At the r²SCAN level, V4Cu3Ni in Fmm2 shows a volume of 12.1 A^3/atom.
According to HSE06, substitutional F on the O site (FO) in amorphous Al₂₀La₂₀O₆₀ (arithmetic mean over sites) (remark: this method failed its lab check; a learned potential made the glass; the carrier often lies away from the defect) has a charge-state transition level (0/+1) referenced to the VBM of 4.63 eV, a charge-state transition level (0/+1) under the CBM of 0.64 eV, a charge-state transition level (−1/0) referenced to the VBM of 4.43 eV, a charge-state transition level (−1/0) under the CBM of 0.84 eV, a charge-state transition level (−1/+1) referenced to the VBM of 4.53 eV and a charge-state transition level (−1/+1) under the CBM of 0.74 eV.
According to HSE06, In3GaP3As in Pm (-2.25% biaxial strain in the (001) plane, other dimensions held) has a lowest ω_opt(Γ) (< 0 if imaginary) of 56.10 cm-1.
According to r²SCAN, monoclinic Ag₃IF₂ in C2/m has an electron DOS effective mass of 0.30 mₑ, a NC (300 K) of 4.1e+18 cm^-3, a CB1–CB2 separation of 1.72 eV, an effective mass of holes of 3.6 mₑ, a hole DOS effective mass of 7.3 mₑ and a Nv at 300 K of 4.9e+20 cm^-3.
At the r2SCAN+rVV10 level, monoclinic Ga₂TeSe₂ in Cc shows a formation enthalpy of -0.57 eV/atom.
At the HSE06 level, a (010) slab of monoclinic BaMoO₄ in C2/m (terminated by half a plane of O over Ba, Mo (out of MoO₂), 2 O (out of MoO₂), half a plane of O and Ba₂Mo₂O₄, from the bulk band edges) shows a CBM depth below vacuum of 2.63 eV.
At the GGA-PBEsol level, rhombohedral Ba₂BiCl in R-3m shows a directional harmonic mean hole mass ⟨1/mh*⟩⁻¹ of 0.426 mₑ, a G_Hill of 12.22 GPa, a polycrystalline Young's modulus (Hill) of 30.79 GPa, an elastic stiffness constant C11 of 45.49 GPa and an elastic stiffness constant C12 of 17.73 GPa.
According to r2SCAN+rVV10, tetragonal BaAu₄Cd₄ in P4₂/nmc has a crystallographic density Dx of 10.79 g/cm^3, a decomposition energy ΔEd (compound minus competing phases) of 35 meV atom⁻¹, an atomisation energy per atom of 2.88 eV/atom and a Fermi-level density of states of 0.35 per eV per atom.
At the GGA-PBEsol level, substitutional Bi on the W site (BiW) in scheelite-type BaWO₄ in I4₁/a (on 1 of 4 sublattice sites) shows a ΔE_sub of 8.78 eV.
According to HSE06 + spin-orbit coupling, trigonal YSiTe₃ in P-31m has an undoped Seebeck coefficient at 600 K of -140 uV/K and an undoped Seebeck coefficient at 900 K of -124 uV/K.
According to r²SCAN, RhPd2Zn3Ga3 in P-62m has a volume of 14.7 A^3/atom.
At the r²SCAN level, tetragonal Ag₂SO₄ in I-42m shows a C11 of 114 GPa, a C12 of 73.1 GPa, a C13 of 35.9 GPa, a C33 of 35.2 GPa, a C44 of 6.4 GPa and a C66 of 11.3 GPa.
At the r²SCAN level, tetragonal Ta₃Cu₂ in I4/mmm shows a volume of 15.6 A^3/atom.
At the r2SCAN+U level, triclinic Bi₅MnFe₄O₁₅ in P1 shows an energy above the ground-state hull of 16 meV atom⁻¹, a crystallographic density Dx of 8.28 g/cm^3 and a DFT+SOC formation energy of -1.462 eV/atom.
At the r²SCAN level, a (10-11) slab of rhombohedral CaIr₃Si₇ in R-3c (terminated by half a plane of IrSi over Si) shows a Δz of surface Si (positive away from the slab center) of -0.43 angstrom and a Δz of surface Ir (positive away from the slab center) of -0.25 angstrom.
At the r²SCAN level, monoclinic KCrUO₆(NO₃) in P2₁/c shows a mean net atomic charge of K from Bader analysis of 0.92 e, a mean net atomic charge of Cr from Bader analysis of 2.22 e, a mean net atomic charge of U from Bader analysis of 3.09 e, a mean net atomic charge of N from Bader analysis of 0.90 e and a mean net atomic charge of O from Bader analysis of -0.79 e.
At the r2SCAN+rVV10 level, amorphous ZnO-Al₂O₃-Ga₂O₃ (molar ratio 66.7:22.7:10.7) (remark: a learned potential made the glass) shows a dens. of 4.600 g/cm^3, a Young's modulus of 113.947 GPa, an average number of nearest neighbors per cation of 4.311, an average bond length d_avg of 1.902 angstrom and a formation energy per atom of -2.258 eV/atom.
At the r²SCAN level, rhombohedral ordered Mg₀.₅Hg₀.₅O in R-3m (600 K) shows a 3rd-order/2nd-order force ratio in percent for thermal displacements with classical statistics of 24, a 4ph percentage of the scattering rate of heat-carrying modes of 14 and a coherences' conductivity κC as a percentage of total lattice thermal conductivity of 3.
At the rVV10 level, a 2D form of triclinic YPSe₄ in P-1 (1-layer-thick film) shows a cleavage energy of 0.33 J m⁻².
At the r²SCAN level, orthorhombic Pd₆Ag₅Bi in Immm shows a Fermi-level DOS projected onto Pd 4d orbitals (per eV per Pd atom) of 0.22, a Fermi-level DOS projected onto Ag 4d orbitals (per eV per Ag atom) of 0.057, a Fermi-level DOS projected onto Bi 6s orbitals (per eV per Bi atom) of 0.080 and a Fermi-level DOS projected onto Bi 6p orbitals (per eV per Bi atom) of 0.47.
According to r2SCAN+rVV10, AgPb2Cl5 in C2/c has an energy above the ground-state hull of 6 meV atom⁻¹, an atomisation energy per atom of 3.25 eV/atom, a crystallographic density Dx of 5.79 g/cm^3 and a DFT+SOC formation energy of -1.178 eV/atom.
According to GGA-PBEsol, monoclinic Pb₆S₅Te in C2/m (remark: without LO-TO splitting) has a top zone-centre optical mode of 211 cm-1.
According to r2SCAN+rVV10, Ba3Au4Sb4 in C2/m has an electronic density of states at the Fermi level N(EF) of 0.18 per eV per atom.
According to GGA-PBEsol, BaSrSi in Pnma has a volume of 34.5 A^3/atom.
At the r2SCAN+rVV10 level, cubic ordered Hg₀.₂₅Cd₀.₇₅Te in P-43m shows a mean CLTE (1000 K) of 4.5 ppm/K and a mean CLTE (1300 K) of 4.5 ppm/K.
According to HSE06, trigonal KSrBiBr₆ in P312 has a theoretical band gap of 4.51 eV.
At the HSE06 level, cubic Gd₂Bi₂O₇ in Fd-3m shows a theoretical band gap of 0.00 eV.
According to r2SCAN with HSE06 band edges, O vacancy in AlTaO4 in Pbcn (site 8d at 0.23 0.19 0.08, in the growth that favours it most) (remark: further charges may be stable) has a formation energy ΔEf with the Fermi level at the center of the bandgap of -0.33 eV.
At the optB88-vdW level, tetragonal LiCdPTe₄ in I-4 shows a lowest ω_opt(Γ) (< 0 if imaginary) of 34.44 cm-1.
According to r2SCAN+rVV10, monoclinic Cs₂Cu₂PaS₄ in C2/m has a principal component of the electric field gradient at the cesium site of -10.8 ×10²¹ V/m², an asymmetry parameter of the electric field gradient at Cs of 0.06, a magnitude of the Cs quadrupole coupling constant of 0.899 MHz, a highest pure quadrupole resonance frequency of cesium of 0.193 MHz, a principal component of the electric field gradient at the copper site of -1.53 ×10²¹ V/m² and an asymmetry parameter of the electric field gradient at Cu of 0.80.
According to GGA-PBEsol, cubic Zr₃InN in Pm-3m has a K0 of 151 GPa.
At the r2SCAN+rVV10 level, orthorhombic BaGdCuTe₃ in Cmcm (300 K) shows a lattice thermal conductivity of 1.5 W/(m·K), a kL (no isotope scattering) of 1.6 W/(m·K), a κL at 100 nm grain size of 1.2 W/(m·K), a lattice thermal diffusivity αL of 1.2 mm²/s, a heat capacity at constant volume (Cv) of 1.30 MJ/(m³ K) and a heat-capacity-weighted anharmonic linewidth-to-frequency ratio in percent of 2.4.